Q: What does DFT (r2SCAN) give for RhAl3 in P6_3/mmc, hexagonal?
A: The ρ_calc is 5.03 g/cm³, the formation energy with respect to competing phases is 3 meV/atom, the cohesive energy is 4.75 eV per atom and the electronic DOS g(E_F) is 0.17 per eV per atom.